{"compound": "ordered Rb0.5K0.5Au", "space_group": "R-3m, #166", "method": "the learned potential PET-MAD, at its own relaxed structure and not DFT's", "volume V after geometry optimisation with a machine-learned force field [Å3/atom]": 38.48, "MLIP formation energy (MLIP-relaxed structures) [eV atom⁻¹]": -0.208, "ΔE_MLIP vs. competing phases (all phases MLIP-relaxed) [meV per atom]": 121}
{"compound": "Li8SrPt", "space_group": "R-3m, #166", "method": "the learned potential PET-MAD, at its own relaxed structure and not DFT's", "volume V after geometry optimisation with a machine-learned force field [Å3/atom]": 20.53, "MLIP formation energy (MLIP-relaxed structures) [eV atom⁻¹]": -0.120, "ΔE_MLIP vs. competing phases (all phases MLIP-relaxed) [meV per atom]": 88}
{"compound": "Y2FeGa6", "space_group": "Fm-3m, #225", "method": "the learned potential PET-OMATPES, at its own relaxed structure and not DFT's", "volume V after geometry optimisation with a machine-learned force field [Å3/atom]": 18.06, "MLIP formation energy (MLIP-relaxed structures) [eV atom⁻¹]": -0.556, "ΔE_MLIP vs. competing phases (all phases MLIP-relaxed) [meV per atom]": 5}
{"compound": "Ba2Ag2Tl", "space_group": "Immm", "method": "the learned potential PET-MAD, at its own relaxed structure and not DFT's", "volume V after geometry optimisation with a machine-learned force field [Å3/atom]": 31.81, "MLIP formation energy (MLIP-relaxed structures) [eV atom⁻¹]": -0.364, "ΔE_MLIP vs. competing phases (all phases MLIP-relaxed) [meV per atom]": 39}
{"compound": "Lu6Y6Ni5Ga2", "space_group": "Imm2, #44", "method": "the learned potential PET-OMATPES, at its own relaxed structure and not DFT's", "volume V after geometry optimisation with a machine-learned force field [Å3/atom]": 23.09, "MLIP formation energy (MLIP-relaxed structures) [eV atom⁻¹]": -0.388, "ΔE_MLIP vs. competing phases (all phases MLIP-relaxed) [meV per atom]": 53}
{"compound": "Th3Be2Ge3H", "space_group": "P-62m, #189", "method": "the learned potential PET-MAD, at its own relaxed structure and not DFT's", "volume V after geometry optimisation with a machine-learned force field [Å3/atom]": 19.81, "MLIP formation energy (MLIP-relaxed structures) [eV atom⁻¹]": -0.712, "ΔE_MLIP vs. competing phases (all phases MLIP-relaxed) [meV per atom]": 9}
{"compound": "Be2AlC2", "space_group": "P-3m1", "method": "the learned potential PET-MAD, at its own relaxed structure and not DFT's", "volume V after geometry optimisation with a machine-learned force field [Å3/atom]": 7.83, "MLIP formation energy (MLIP-relaxed structures) [eV atom⁻¹]": 0.046, "ΔE_MLIP vs. competing phases (all phases MLIP-relaxed) [meV per atom]": 288}
{"compound": "tetragonal perovskite TiSnO3", "space_group": "P4mm, #99", "method": "the learned potential PET-MAD, at its own relaxed structure and not DFT's", "volume V after geometry optimisation with a machine-learned force field [Å3/atom]": 13.42, "MLIP formation energy (MLIP-relaxed structures) [eV atom⁻¹]": -2.476, "ΔE_MLIP vs. competing phases (all phases MLIP-relaxed) [meV per atom]": 86}
{"compound": "CdAl2Se3Br2", "space_group": "P-3m1", "method": "the learned potential PET-MAD, at its own relaxed structure and not DFT's", "volume V after geometry optimisation with a machine-learned force field [Å3/atom]": 27.35, "MLIP formation energy (MLIP-relaxed structures) [eV atom⁻¹]": -1.013, "ΔE_MLIP vs. competing phases (all phases MLIP-relaxed) [meV per atom]": 50}
{"compound": "TiNF (titanium nitride fluoride)", "space_group": "Fddd, #70", "method": "the learned potential PET-MAD, at its own relaxed structure and not DFT's", "volume V after geometry optimisation with a machine-learned force field [Å3/atom]": 10.43, "MLIP formation energy (MLIP-relaxed structures) [eV atom⁻¹]": -2.442, "ΔE_MLIP vs. competing phases (all phases MLIP-relaxed) [meV per atom]": 76}
{"compound": "Th5Al3", "space_group": "P63/mcm, #193", "method": "the learned potential PET-MAD, at its own relaxed structure and not DFT's", "volume V after geometry optimisation with a machine-learned force field [Å3/atom]": 28.74, "MLIP formation energy (MLIP-relaxed structures) [eV atom⁻¹]": -0.261, "ΔE_MLIP vs. competing phases (all phases MLIP-relaxed) [meV per atom]": 81}
{"compound": "BaMnIrO6", "space_group": "Imma", "method": "the learned potential PET-OMATPES, at its own relaxed structure and not DFT's", "volume V after geometry optimisation with a machine-learned force field [Å3/atom]": 13.18, "MLIP formation energy (MLIP-relaxed structures) [eV atom⁻¹]": -1.695, "ΔE_MLIP vs. competing phases (all phases MLIP-relaxed) [meV per atom]": 61}